Calculated properties

With HSE06, we obtain for the germanium–vacancy complex (Ge_Zr–V_Zr) in monoclinic zirconium(IV) oxide (remark: Ge_Zr–v_Zr(-6) may not be converged; v_Zr can rearrange into a lower defect) an Eb (EF at the CBM, isolated defects minus complex) of -0.72 eV.